DFT results

congolite (iron chlorine boracite), T = 600 K
functional: r²SCAN+U
ω at 50% κ_ph accumulation: 73 cm-1
ω at 90% κ_ph accumulation: 310 cm-1